cubic Y2O3 [Ia-3], Si on Y's site next to a vacancy of Y | HSE06 (remark: Si_Y–v_Y(+2) can rearrange into a lower defect; the host may rearrange around Si_Y–v_Y(+2); a lower state of Si_Y–v_Y(+2) may be missing; the host may rearrange around v_Y(+2); a lower state of v_Y(+2) may be missing) | binding energy (positive if they attract) (Fermi level at the host's own trapped hole's level): 0.13 eV
Gd3BiO3 [C2/m] | r²SCAN with the gap of HSE06, with independent particles | film's extinction coefficient k at 365 nm: 1.41 | film's refractive index n at 365 nm: 2.81
Al-Si-O-N glass (cation ratio Al:Si = 55:45, N/(N+O) = 0.06) | r²SCAN+rVV10 (remark: a learned potential made the glass) | density: 2.696 g/cm³ | Young's modulus: 103.689 GPa | mean coordination of the cations: 4.185 | mean bond length: 1.730 Å | formation energy: -2.927 eV/atom
Ge2Sb2Se5 [P-3m1], positive charge carriers (holes) | r²SCAN + spin-orbit coupling (remark: The undoped crystal's own electrons and holes change the coefficient by 10 μV/K or more up to 10²⁰ per cm³ at 300 K, up to 10²⁰ at 600 K and up to 10²⁰ at 900 K, and the second set's often at heavier doping and lower temperature too. Those values, of which some even have their sign reversed, hang on the overlap, and on giving electrons and holes the same relaxation time. r2SCAN can close a real gap. HSE06 gives these bands no gap) | Seebeck coefficient at 900 K (doping 1e+18 per cm³): -29 μV/K | Seebeck coefficient at 900 K (doping 1e+19 per cm³): -27 μV/K | Seebeck coefficient at 900 K (doping 1e+21 per cm³): 40 μV/K